BaN2Ti (space group #129) by r2SCAN => unit cell volume (8 atoms) 127.7 Å³, volume per atom 15.96 Å³
SrAu2ZnSn (space group I-4m2) by LDA => unit cell volume (Z = 2) 218.4 Å³, volume per atom 21.84 Å³